First-principles data

| formula | space group | functional | remark | result |
|---|---|---|---|---|
| SrSbN | P2$_{1}$/m | DFT-PBEsol | - | unit cell volume (Z = 2) 139.9 Å³ |
| PaGaHgBr$_{6}$ | P$\bar{3}$1c | r2SCAN+rVV10 | - | unit cell volume (Z = 2) 681.3 Å³; volume per atom 37.85 Å³ |
| Ni$_{2}$PdCo$_{2}$Fe$_{5}$ | P4/mmm | DFT-PBE | - | unit cell volume (10 atoms) 120.0 Å³ |
| NbWMoVO$_{8}$ | Pmmm | DFT (r2SCAN) | doubtful | unit cell volume (12 atoms) 131.3 Å³; volume per atom 10.94 Å³ |
| InGaAl4N6 | Cm | DFT-PBE | - | unit cell volume (24 atoms) 279.3 Å³ |
| iron oxychloride | Pmmn | DFT-PBE | - | unit cell volume 110.2 Å³; number of formula units Z 2; volume per atom 18.37 Å³ |
| Zr$_{3}$N$_{2}$ | R$\bar{3}$m | hybrid DFT (HSE06) | - | unit cell volume (hexagonal axes, Z = 3) 215.5 Å³; volume per atom 14.37 Å³ |
| Zr2Se3 | C2/m | r2SCAN+rVV10 | - | unit cell volume (Z = 4) 457.6 Å³ |
| ZrScIr3In2 | Pm | MACE-MPA-0 (machine-learned potential) | - | unit cell volume (Z = 2) 265.5 Å³ |
| carbon disulfide | P4$_{2}$/mnm | optB88-vdW | - | unit cell volume (Z = 2) 157.0 Å³; volume per atom 26.16 Å³ |
| ZnCoO$_{2}$ | Cm | MACE-MPA-0 (machine-learned potential) | - | unit cell volume 98.99 Å³; number of atoms in the cell 8 |
| NbTiC | P3m1 | DFT-PBE | - | unit cell volume 40.71 Å³; number of formula units Z 1 |
| Cd$_{3}$LuCsTe$_{5}$ | R3m | DFT (r2SCAN) | - | unit cell volume (hexagonal axes) 1102 Å³; number of formula units Z 3 |
| Fe$_{3}$Mn | C2/m | DFT (LDA) | - | unit cell volume 77.90 Å³; number of formula units Z 2 |
| TiGe2 | I4/mmm | DFT-PBEsol | - | unit cell volume (Z = 2) 94.42 Å³ |
| Sc$_{4}$AsTe$_{4}$ | C2/m | DFT-PBEsol | - | unit cell volume 453.8 Å³; number of atoms in the cell 18 |